Simulation summary

Within r2SCAN+rVV10, Bi3Ba8AsBr4 (space group R-3m) is found to have a n(Ba 5p) per atom summed over filled states of 6.0, an occupied Ba 5p band center relative to the valence band maximum of -13.48 eV, a n(Bi 6s) per atom summed over filled states of 1.8, an occupied Bi 6s band center relative to the valence band maximum of -9.07 eV, a n(Bi 6p) per atom summed over filled states of 5.0 and an occupied Bi 6p band center relative to the valence band maximum of -0.56 eV.